Simulation summary

RbK₃(O₂)₃ (#167) by r2SCAN -> total magnetic moment per formula unit 2.0 μB
Ca₃RuCrO₆ (#15) by PBE+U (remark: another spin order may be lower) -> net moment 2.00 μB/formula unit
AcCo2Si2 (Pnma) by r2SCAN -> net magnetic moment 0.00 μB per formula unit
BaLaFeO4 (I4mm) by r2SCAN (remark: other calculations of this phase find no net moment) -> total spin moment 4.76 μB/formula unit
CsYS₂ (#166) by r2SCAN -> magnetic moment per formula unit 0.00 μB
Na₄Li₂GeSbS₂ (#1) by vdW-DF3-opt2 -> magnetic moment per formula unit 0.00 μB
MgAu2GeS4 (I-42m) by r2SCAN -> net magnetisation 0.00 μB per formula unit
CaSnF₆ (#148) by r2SCAN -> net magnetisation 0.00 μB per formula unit
FeWSi₂ (#38) by RPBE (remark: another spin order may be lower) -> net moment 0.99 μB/formula unit
LiAlGeSiN4 (I-4) by r2SCAN -> total spin moment per formula unit 0.00 μB
PbGd2O2 (I4/mmm) by r2SCAN -> total magnetic moment 0.00 μB per formula unit
PbTe₃ (#123) by r2SCAN+rVV10 -> magnetic moment per formula unit 0.00 μB
half-Heusler ScAuSn (#216) by PBEsol -> magnetic moment per formula unit 0.00 μB
LaRh₃P (#107) by r2SCAN -> net moment per formula unit 0.00 μB
LiCrMn₃O₈ (#2) by PBE -> total spin moment 0.00 μB/formula unit
Sb₈Se₃ (#166) by r2SCAN -> magnetic moment 0.00 μB/formula unit
copper(II) pyrovanadate (Cu₂V₂O₇) (#12) by rSCAN -> total spin moment 0.00 μB/formula unit
LaHf₃TaO₁₀ (#8) by PBE -> net magnetisation 0.00 μB per formula unit
ScZrCoZn (#99) by PBEsol -> total magnetic moment 0.45 μB/formula unit
MnZnTe2 (R3m) by PBEsol (remark: not the ground state) -> magnetic moment 4.97 μB/formula unit
Cs₂CI (#122) by r2SCAN -> total magnetic moment 0.00 μB per formula unit
Cs₂LiScCl₆ (#225) by r2SCAN+rVV10 -> net magnetisation 0.00 μB per formula unit
FeCr2Se4 (C2/m) by LDA (remark: other calculations of this phase find no net moment) -> total spin moment 9.32 μB/formula unit
NiPt₃ (#166) by r2SCAN (remark: the magnetic order is undecided) -> net moment per formula unit 1.65 μB